Computed values

BeSe2Zn [I-42d, no. 122], Be-site Al by HSE06 -> (1+/1-) level relative to the valence band maximum 3.16 eV, (1+/1-) level's depth below the conduction band minimum 0.45 eV